{"formula": "LiSrC3O3N3", "sg": "C2/c", "xc": "r²SCAN", "gap slope with pressure [meV/GPa]": -28.8, "calculated gap slope with log volume [eV]": 1.68, "calculated least direct gap slope with log volume [eV]": 1.92, "hydrostatic bulk modulus [GPa]": 58.2}